DFT results

the study of adsorption in HSE06 (starting from r2SCAN+rVV10's structures) run on Ag₂HgGeTe₃Se(010) surface (Cm, No. 8) finished: HSE06 adsorption energy of O = 1.53 eV, HSE06 adsorption energy of S = 0.45 eV, ΔΔE_ads(O − S) from HSE06 hybrid DFT = 1.082 eV